Computed values

Task: estimate the r2SCAN+rVV10 with HSE06 band edges result for Te vacancy in Nb3TeI7 (P3m1).
Answer: (+/0) charge transition level above the VBM 0.36 eV, (+/0) charge transition level below the CBM 0.81 eV, (0/−) charge transition level above the VBM 1.07 eV and (0/−) charge transition level below the CBM 0.09 eV

Task: estimate the r2SCAN+rVV10 result for Re (0001)/ML α-In2Se3 (tetrahedral In down) (remark: the sheet didn't stay whole).
Answer: unrelaxed work of separation W_sep 2.74 J/m2, equilibrium interlayer distance deq 2.23 Å, work function Φ of the contact 5.23 eV and sheet-induced vacuum level shift 0.0642 eV

Q: What does r2SCAN+U give for Mg3Cr2O8 (Cmce, no. 64)?
A: The bulk modulus B0 is 120 GPa.

Task: estimate the r2SCAN+rVV10 with HSE06 band edges result for tetragonal ZnGeAs2 (100) deposited on TiO2 (112) [I4_1/amd].
Answer: ΔEv (ZnGeAs2 relative to TiO2) 3.05 eV and ΔEc (ZnGeAs2 relative to TiO2) 0.48 eV

Q: What does hybrid DFT (HSE06) give for Li on Zn's site in Cd2ZnO3 (Imm2)?
A: The (+/−) charge transition level above the VBM is 0.37 eV and the (+/−) charge transition level below the CBM is 0.89 eV.

Task: estimate the r2SCAN + SOC result for rutile SnO2 (P42/mnm).
Answer: σ/τ (undoped, 900 K) 9.1e-05 ×10¹⁸ per Ω m s

Q: What does DFT (r2SCAN) give for Gd2CBr (P6_3/mmc, no. 194)?
A: The wavelength of the dip in R(λ) is 540 nm and the reflectivity at the bottom of the spectral dip is 22 %.

Q: What does r2SCAN on a learned potential's paths give for Co hopping between interstitial positions in HoCo2Si2 (I4/mmm, no. 139) (path: the easiest)?
A: The migration energy is 1.66 eV.

Task: estimate the DFT (r2SCAN) result for MoFePt2 (I4/mmm).
Answer: electric field gradient asymmetry η at the molybdenum nucleus 0.00, main component Vzz of the EFG tensor at Fe 2.61 ×10²¹ V/m² and electric field gradient asymmetry η at the iron nucleus 0.00

Q: What does DFT (r2SCAN) give for Bi2TiO5 (Pnma, no. 62)?
A: The me* is 1.30 m_e.

Task: estimate the DFT (r2SCAN) result for the (111) surface of TiMnIrGe (F-43m) (ending in Mn over Ge, from the bulk band edges).
Answer: conduction band minimum below the vacuum level 2.9 eV

Q: What does r2SCAN shifted to the HSE06 gap give for SrPdUO6 (P-31c, no. 163)?
A: The direct absorption onset at α = 1 μm⁻¹ is 3.10 eV, the calculated blueshift of the absorption onset from the bandgap is 0.02 eV, the direct absorption onset at α = 10 μm⁻¹ is 3.93 eV, the direct contribution to the absorption coefficient at 589 nm is 0.00 per μm and the limiting efficiency of a 0.5-micrometre-thick solar cell based on the direct absorption spectrum is 3.4 %.

Q: What does DFT-PBEsol give for Ca3Rh2Ga3 (Pnma, no. 62)?
A: The Tc using a Morel–Anderson pseudopotential μ* of 0.10 is 0.51 K and the Tc using a Morel–Anderson pseudopotential μ* of 0.16 is 0.00 K.

Q: What does hybrid DFT (HSE06) give for a slab cut parallel to the (100) plane of Ta4Mo (t_film ≈ 11 Å, surface ∥ parent {210}_cubic, outermost Ta → Ni)?
A: The density of electronic states g(E) within roughly 0.2 eV on either side of the Fermi level is 0.725 states/eV per atom.

Task: estimate the DFT (r2SCAN) result for RuCuZnGa (Pmmm, no. 47).
Answer: plasma energy 5.55 eV, r.m.s. Fermi speed 6.61 ×10⁵ m/s, λ × ρ0 11.3 ×10⁻¹⁶ Ω m², lowest Drude plasma frequency 4.78 eV, highest plasma frequency ωp in any direction 6.18 eV and ρ0λ along the best axis 9.80 ×10⁻¹⁶ Ω m²

Q: What does r2SCAN + SOC give for positive charge carriers (holes) in stannite CuZn2InSe4 (remark: The undoped crystal's own electrons and holes change the coefficient by 10 μV/K or more up to 10¹⁸ per cm³ at 600 K and up to 10¹⁹ at 900 K, and the second set's often at heavier doping and lower temperature too. Those values, of which some even have their sign reversed, hang on the gap, and on giving electrons and holes the same relaxation time. r2SCAN usually makes a gap too narrow. HSE06 gives these bands a gap of 1.37 eV)?
A: The thermopower S with 1e+18 carriers/cm³ at 600 K is 663 μV K⁻¹, the thermopower S with 1e+19 carriers/cm³ at 600 K is 478 μV K⁻¹, the thermopower S with 1e+20 carriers/cm³ at 600 K is 288 μV K⁻¹ and the thermopower S with 1e+21 carriers/cm³ at 600 K is 133 μV K⁻¹.

Q: What does hybrid DFT (HSE06) give for Nb5Ni (P4/mmm)?
A: The ΔEf is 0.0 eV per atom.

Task: estimate the DFT-PBEsol result for B2PN (I-42d, no. 122).
Answer: average volume per atom 9 Å³ per atom

Q: What does r2SCAN0 give for RbCa23Zr3TaO32 (Cm)?
A: The calculated VBM–CBM gap is 6.6 eV.

Task: estimate the r2SCAN+rVV10 with HSE06 band edges result for cubic PbSe (100) deposited on cubic KCl (100).
Answer: ΔEv (PbSe relative to KCl) 3.38 eV and ΔEc (PbSe relative to KCl) -2.90 eV

Task: estimate the DFT (r2SCAN) result for Mg6ZnIn (P4/mmm, no. 123).
Answer: main component Vzz of the EFG tensor at In 1.51 ×10²¹ V/m², electric field gradient asymmetry η at the indium nucleus 0.00, abs(CQ) for In 28.1 MHz and highest NQR transition frequency for In 4.69 MHz

Q: What does r2SCAN with HSE06 band edges give for a Nb atom occupying a Hf lattice site in scheelite hafnium germanate?
A: The free-to-bound emission linewidth at 300 K (hole capture in charge state 0) is 0.63 eV.

Task: estimate the r2SCAN + SOC result for CoPd2Au (P4/mmm).
Answer: μ_orb of Co (spins ∥ c) 0.113 μB, μ_orb of Pd (spins ∥ c) 0.024 μB, orbital moment per Co atom (M ∥ a) 0.095 μB and orbital moment per Pd atom (M ∥ a) 0.018 μB

Task: estimate the DFT (r2SCAN) result for CaYCuS3 (P2_1/m, no. 11).
Answer: distance between the nearest copper and sulfur atoms 2.33 Å, distance between the nearest yttrium and sulfur atoms 2.70 Å and distance between the nearest calcium and sulfur atoms 2.89 Å

Q: What does DFT (r2SCAN) give for the (113) facet of TiGeSi (Fdd2, no. 43) (top layer TiGeSi, then TiGeSi)?
A: The surface energy averaged over both terminations is 1.57 J/m2 and the mean tensile surface stress τ (in-plane average) is 0.9 N/m.

Task: estimate the PBE0 result for Cs2SnI6 (Fm-3m).
Answer: calculated smallest direct band-gap energy Eg,dir 1.84 eV

Q: What does DFT (r2SCAN) give for SrMg5Ge3 (Cmcm, no. 63)?
A: The L* value is 79, the CIELAB a* is -2, the b* value is 0.00 and the C* value in CIELAB color space is 2.

Q: What does DFT (r2SCAN) give for Hf2Nb2Au (I4/mmm, no. 139)?
A: The number of 5d electrons per hafnium atom in filled states is 3.0, the centroid of the occupied Hf 5d PDOS (EF = 0) is -2.03 eV, the number of 4d electrons per niobium atom in filled states is 4.4, the centroid of the occupied Nb 4d PDOS (EF = 0) is -1.62 eV, the number of 5d electrons per gold atom in filled states is 9.5 and the centroid of the occupied Au 5d PDOS (EF = 0) is -5.57 eV.

Task: estimate the r2SCAN+rVV10 with HSE06 band edges result for antisite Te on the Cd sublattice in ordered Mg0.125Cd0.875Te (F-43m, no. 216) (at (0.5, 0.5, 0.5) on the 4b Wyckoff position).
Answer: zero-phonon transition energy for electron capture by the q = +1 defect 1.15 eV, E_rel (e⁻ capture at q = +1) 0.36 eV, avg. phonon energy (e⁻ capture at q = +1) 14 meV, HR factor S, lower limit (e⁻ capture, charge state +1) 25.5, classical barrier for nonradiative electron capture in the +1 charge state 0.45 eV and emission maximum assuming radiative electron capture by a center of charge +1 0.80 eV

Q: What does hybrid DFT (HSE06) give for neutral antisite As on the Ga sublattice (site 2 of 2) in Ga4Al3As7 (P1, no. 1) (42-atom supercell)?
A: The calculated widest DOS gap near the Fermi level EF is 0.995 eV and the calculated E_gap (HOMO-LUMO) is 0.995 eV.

Task: estimate the DFT (r2SCAN) result for Au as a dilute alloying solute in calcium iridate (Cmcm, no. 63) (remark: it replaces Ir).
Answer: E_sol at the solubility limit 2.83 eV, solute-induced volume change 3.8 Å³ per solute atom and magnetic moment of the solute atom 0.4 μB

Q: What does r2SCAN+rVV10 give for KNb2PS10 (Pca21)?
A: The number of 3p electrons per potassium atom in filled states is 6.0, the centroid of the occupied K 3p PDOS (E_VBM = 0) is -14.03 eV, the number of 4d electrons per niobium atom in filled states is 4.0, the number of 3p electrons per phosphorus atom in filled states is 2.8, the number of 3p electrons per sulfur atom in filled states is 4.4 and the centroid of the occupied S 3p PDOS (E_VBM = 0) is -3.64 eV.